PBE0 predicts that magnesium hafnate (R3̄) has a static dielectric constant of 14.
r2SCAN predicts that Rh5Ga6 (Immm) has a superconducting temperature at other mu star (0.10) of 0.10 K and a superconducting temperature at other mu star (0.16) of 0.00 K.